Calculated properties

[r2SCAN] La2FePd3As4 in P-4m2, no. 115: largest magnetic moment from the spin density integrated over an atomic sphere = 2.86 μ_B
[r²SCAN+U] CsCaTiF6 in C2/m: VB effective density of states at room temperature = 1.2e+21 cm⁻³, energy separation to the next valence band of the same spin = 0.01 eV
[r2SCAN] Ag2GaAl in R3m: absolute value of the nuclear quadrupole coupling constant of aluminum = 3.91 MHz, max. NQR freq. (Al) = 1.17 MHz
[HSE06] CaB4O7 (calcium tetraborate) in Cmcm, no. 63: calculated Eg = 8.61 eV
[r2SCAN] BiNb2SbO8 in P21: net magnetic moment μ = 0.00 μB per atom
[r²SCAN+rVV10 shifted to the HSE06 gap] Se2O3F2 in P-1: n∞ = 1.85, high-frequency dielectric constant = 3.43, refractive index n (λ = 589 nm) = 1.89, long-wavelength birefringence = 0.129, refractive-index anisotropy at 589 nm = 0.140, Abbe's number = 30
[HSE03] Ti4MnIr in P4/mmm, no. 123: electronic density of states near the Fermi level (within about 0.2 eV) = 0.788 states/eV per atom, spin polarization around the Fermi energy = -2.67 %, maximum local spin moment = 0.062 μ_B
[r²SCAN with HSE06 band edges] two-layer pseudowollastonite (calcium metasilicate) in C2/c, no. 15, interstitial Si, in the growth that favours it most (remark: further charges may be stable): formation energy in the +4 charge state with the Fermi level at the valence band maximum = -10.51 eV, formation energy in the +3 charge state with the Fermi level at the valence band maximum = -6.81 eV, formation energy in the +2 charge state with the Fermi level at the valence band maximum = -4.37 eV, formation energy in the +1 charge state with the Fermi level at the valence band maximum = 0.38 eV, formation energy in the 0 charge state with the Fermi level at the valence band maximum = 4.88 eV